Simulation summary

Task: estimate the r2SCAN+U shifted to the HSE06 gap result for CrP4O12 [P-1].
Answer: onset of direct absorption at 10 per μm 1.92 eV and efficiency of an ideal solar cell 0.5 μm thick by direct absorption 23.4 %

Task: estimate the r2SCAN+rVV10 shifted to the HSE06 gap result for Tl2InTaCl8 [P2/m].
Answer: onset of direct absorption at 10 per μm 1.47 eV and efficiency of an ideal solar cell 0.5 μm thick by direct absorption 32.8 %

Task: estimate the r2SCAN+U shifted to the HSE06 gap result for Ba4FeRh2O9 [P321].
Answer: onset of direct absorption at 10 per μm 1.94 eV and efficiency of an ideal solar cell 0.5 μm thick by direct absorption 25.9 %

Task: estimate the r2SCAN+U+rVV10 shifted to the HSE06 gap result for VNaRb2Cl6 [No. 225].
Answer: onset of direct absorption at 10 per μm 4.46 eV, direct absorption at 589 nm 0.00 per μm and efficiency of an ideal solar cell 0.5 μm thick by direct absorption 1.3 %

Task: estimate the r2SCAN+U shifted to the HSE06 gap result for Ti2Li3Na3F12 [No. 2].
Answer: onset of direct absorption at 10 per μm 8.20 eV, direct absorption at 589 nm 0.00 per μm and efficiency of an ideal solar cell 0.5 μm thick by direct absorption 0.2 %

Task: estimate the r2SCAN+rVV10 shifted to the HSE06 gap result for germanium tetrafluoride (GeF4) [No. 217].
Answer: onset of direct absorption at 10 per μm 8.43 eV, direct absorption at 589 nm 0.00 per μm and efficiency of an ideal solar cell 0.5 μm thick by direct absorption 0.0 %

Q: What does r2SCAN+U shifted to the HSE06 gap give for cubic perovskite thallium manganese fluoride?
A: The onset of direct absorption at 10 per μm is 5.73 eV, the direct absorption at 589 nm is 0.00 per μm and the efficiency of an ideal solar cell 0.5 μm thick by direct absorption is 0.0 %.

Q: What does r2SCAN shifted to the HSE06 gap give for ordered Rb0.25K0.75H [No. 221]?
A: The onset of direct absorption at 10 per μm is 4.46 eV, the direct absorption at 589 nm is 0.00 per μm and the efficiency of an ideal solar cell 0.5 μm thick by direct absorption is 0.0 %.

Q: What does r2SCAN+rVV10 shifted to the HSE06 gap give for GaKCs2Cl6 [No. 225]?
A: The onset of direct absorption at 10 per μm is 5.95 eV, the direct absorption at 589 nm is 0.00 per μm and the efficiency of an ideal solar cell 0.5 μm thick by direct absorption is 0.0 %.

Task: estimate the r2SCAN shifted to the HSE06 gap result for In5Gd3O12 [No. 230].
Answer: onset of direct absorption at 10 per μm 4.39 eV, direct absorption at 589 nm 0.00 per μm and efficiency of an ideal solar cell 0.5 μm thick by direct absorption 0.5 %

Q: What does r2SCAN+rVV10 shifted to the HSE06 gap give for RbFrSb3 [No. 69]?
A: The onset of direct absorption at 10 per μm is 1.08 eV and the efficiency of an ideal solar cell 0.5 μm thick by direct absorption is 6.7 %.

Q: What does r2SCAN shifted to the HSE06 gap give for NaCaAlH6 [F-43m]?
A: The onset of direct absorption at 10 per μm is 4.89 eV, the direct absorption at 589 nm is 0.00 per μm and the efficiency of an ideal solar cell 0.5 μm thick by direct absorption is 0.1 %.

Q: What does r2SCAN+U shifted to the HSE06 gap give for VAl3Ac4O12 [No. 229]?
A: The onset of direct absorption at 10 per μm is 7.22 eV, the direct absorption at 589 nm is 0.00 per μm and the efficiency of an ideal solar cell 0.5 μm thick by direct absorption is 0.4 %.

Task: estimate the r2SCAN+U shifted to the HSE06 gap result for UPmBa2O6 [No. 225].
Answer: onset of direct absorption at 10 per μm 5.90 eV, direct absorption at 589 nm 0.00 per μm and efficiency of an ideal solar cell 0.5 μm thick by direct absorption 0.0 %

Q: What does r2SCAN shifted to the HSE06 gap give for Pd2Lu2O7 [No. 227]?
A: The onset of direct absorption at 10 per μm is 3.28 eV, the direct absorption at 589 nm is 0.00 per μm and the efficiency of an ideal solar cell 0.5 μm thick by direct absorption is 3.0 %.

Task: estimate the r2SCAN shifted to the HSE06 gap result for LaSe2O6 [No. 14].
Answer: onset of direct absorption at 10 per μm 1.59 eV and efficiency of an ideal solar cell 0.5 μm thick by direct absorption 30.0 %

Task: estimate the r2SCAN shifted to the HSE06 gap result for Ir2K3O6 [No. 148].
Answer: onset of direct absorption at 10 per μm 1.05 eV and efficiency of an ideal solar cell 0.5 μm thick by direct absorption 30.2 %

Q: What does r2SCAN shifted to the HSE06 gap give for P2SeO7 [No. 205]?
A: The onset of direct absorption at 10 per μm is 4.99 eV, the direct absorption at 589 nm is 0.00 per μm and the efficiency of an ideal solar cell 0.5 μm thick by direct absorption is 0.0 %.

Task: estimate the r2SCAN+U+rVV10 shifted to the HSE06 gap result for CrNaFr2Cl6 [No. 225].
Answer: onset of direct absorption at 10 per μm 4.32 eV, direct absorption at 589 nm 0.00 per μm and efficiency of an ideal solar cell 0.5 μm thick by direct absorption 0.0 %

Q: What does r2SCAN+rVV10 shifted to the HSE06 gap give for Cs3SbSe3 [No. 198]?
A: The onset of direct absorption at 10 per μm is 3.13 eV, the direct absorption at 589 nm is 0.00 per μm and the efficiency of an ideal solar cell 0.5 μm thick by direct absorption is 3.4 %.

Task: estimate the r2SCAN shifted to the HSE06 gap result for PbAg3Na4F12 [No. 204].
Answer: onset of direct absorption at 10 per μm 4.87 eV, direct absorption at 589 nm 0.00 per μm and efficiency of an ideal solar cell 0.5 μm thick by direct absorption 0.3 %

Q: What does r2SCAN shifted to the HSE06 gap give for cubic dysprosium oxide?
A: The onset of direct absorption at 10 per μm is 6.39 eV, the direct absorption at 589 nm is 0.00 per μm and the efficiency of an ideal solar cell 0.5 μm thick by direct absorption is 0.0 %.

Q: What does r2SCAN shifted to the HSE06 gap give for AuAgBr2F3 [No. 2]?
A: The onset of direct absorption at 10 per μm is 1.55 eV and the efficiency of an ideal solar cell 0.5 μm thick by direct absorption is 29.9 %.

Q: What does r2SCAN shifted to the HSE06 gap give for Rb2B12H12 [Fm-3]?
A: The onset of direct absorption at 10 per μm is 7.64 eV, the direct absorption at 589 nm is 0.00 per μm and the efficiency of an ideal solar cell 0.5 μm thick by direct absorption is 0.0 %.